Formula & Symmetry & Theory & N_3d(E$_F$) of Cu in states/(eV·Cu atom) & N_4s(E$_F$) of Ga in states/(eV·Ga atom) & N_4p(E$_F$) of Ga in states/(eV·Ga atom) \\
\hline
Mg3Cu2Ga & Fd-3m & r2SCAN & 0.073 & 0.044 & 0.37 \\